DFT results

Compound; Space group; Case; Theory; Result
Al7GaN8; No. 8; substitutional Pd on the Al site; the study of a defect (r2SCAN, against HSE06's band edges); formation energy of the defect with the Fermi level at mid-gap, under growth conditions that favour it 6.22 eV
Ag2In2S5Zn; No. 8; substitutional Cu on the Zn site; the study of a defect (r2SCAN, against HSE06's band edges); formation energy of the defect with the Fermi level at mid-gap, under growth conditions that favour it 0.04 eV
ZnIn4P4S; R3m; interstitial Al; the study of a defect (r2SCAN, against HSE06's band edges); "formation energy of the defect with the Fermi level at mid-gap, under growth conditions that favour it 1.85 eV; interstitial E_f at E_F = E_g/2 (elemental chemical potential) 1.09 eV"
Sb3ScTe6; No. 166; substitutional N on the Te site; the study of a defect (r2SCAN+rVV10, against HSE06's band edges); formation energy of the defect with the Fermi level at mid-gap, under growth conditions that favour it 2.74 eV